## GaAl4N5 (R3m), temperature: 300, grain: 20
Boltzmann equation in PET-MAD, on a structure that the potential relaxed and DFT didn't results
share of the lattice thermal conductivity that is tunnelling between modes at 300 K by the Boltzmann equation in a learned potential: 0.00 %
share of the heat-carrying phonons' scattering that is by four-phonon collisions at 300 K by the Boltzmann equation in a learned potential: 2.0 %
free path beyond which half of the heat is carried at 300 K by the Boltzmann equation in a learned potential: 138.8 nm
lattice thermal conductivity along a at 300 K by the Boltzmann equation in a learned potential: 166.86 W/(m K)
lattice thermal conductivity along b at 300 K by the Boltzmann equation in a learned potential: 166.86 W/(m K)
lattice thermal conductivity along c at 300 K by the Boltzmann equation in a learned potential: 64.85 W/(m K)

## MgNiO2 (R-3m), temperature: 300
Boltzmann equation in PET-OMat, on a structure that the potential relaxed and DFT didn't results
share of the lattice thermal conductivity that is tunnelling between modes at 300 K by the Boltzmann equation in a learned potential: 3.14 %
share of the heat-carrying phonons' scattering that is by four-phonon collisions at 300 K by the Boltzmann equation in a learned potential: 7.2 %
free path beyond which half of the heat is carried at 300 K by the Boltzmann equation in a learned potential: 18.2 nm
lattice thermal conductivity along a at 300 K by the Boltzmann equation in a learned potential: 17.35 W/(m K)
lattice thermal conductivity along b at 300 K by the Boltzmann equation in a learned potential: 17.35 W/(m K)
lattice thermal conductivity along c at 300 K by the Boltzmann equation in a learned potential: 10.34 W/(m K)

## CuHgO2 (C2/m), temperature: 300, grain: 50
Boltzmann equation in PET-OMat, on a structure that the potential relaxed and DFT didn't results
share of the lattice thermal conductivity that is tunnelling between modes at 300 K by the Boltzmann equation in a learned potential: 1.20 %
share of the heat-carrying phonons' scattering that is by four-phonon collisions at 300 K by the Boltzmann equation in a learned potential: 13.1 %
free path beyond which half of the heat is carried at 300 K by the Boltzmann equation in a learned potential: 25.1 nm
lattice thermal conductivity along a at 300 K by the Boltzmann equation in a learned potential: 3.21 W/(m K)
lattice thermal conductivity along b at 300 K by the Boltzmann equation in a learned potential: 17.47 W/(m K)
lattice thermal conductivity along c at 300 K by the Boltzmann equation in a learned potential: 9.69 W/(m K)

## Cs2NaSb (R3m), temperature: 300
Boltzmann equation in PET-MAD, on a structure that the potential relaxed and DFT didn't results
share of the lattice thermal conductivity that is tunnelling between modes at 300 K by the Boltzmann equation in a learned potential: 6.43 %
share of the heat-carrying phonons' scattering that is by four-phonon collisions at 300 K by the Boltzmann equation in a learned potential: 17.2 %
free path beyond which half of the heat is carried at 300 K by the Boltzmann equation in a learned potential: 14.0 nm
lattice thermal conductivity along a at 300 K by the Boltzmann equation in a learned potential: 0.85 W/(m K)
lattice thermal conductivity along b at 300 K by the Boltzmann equation in a learned potential: 0.85 W/(m K)
lattice thermal conductivity along c at 300 K by the Boltzmann equation in a learned potential: 0.57 W/(m K)